DFT results

Q: What does r2SCAN with the gap of HSE06, with independent particles give for Hf3TiNi4Ge4 (space group P-43m) (gap: HSE06, wavelength: 365, period: 100, width: 27, height: 150)?
A: The index of refraction of the film at 365 nm is 4.02 and the k (film, λ = 365 nm) is 2.49.